Computed values

Crystal, Space group, System, Method, Seebeck coefficient S at T = 900 K and doping concentration 1e+18 cm⁻³ [μV K⁻¹], Seebeck coefficient S at T = 900 K and doping concentration 1e+19 cm⁻³ [μV K⁻¹], Seebeck coefficient S at T = 900 K and doping concentration 1e+20 cm⁻³ [μV K⁻¹], Seebeck coefficient S at T = 900 K and doping concentration 1e+21 cm⁻³ [μV K⁻¹]
tetragonal MgCdSi₂P₄, "I-4, no. 82", electrons in the conduction band, HSE06 with spin–orbit coupling, -546, -352, -188, -89